First-principles data

According to r2SCAN, Nb₂MoO₆ in Pbcn has a computed energy gap of 0.00 eV.